| Formula | Functional | log₁₀ Φ (Φ in mol·m⁻¹·s⁻¹·Pa^−0.5) |
|---|---|---|
| H in Mo with 10 ppm Ti at 85 °C | PBE with harmonic transition-state theory and trapping | -17.67 |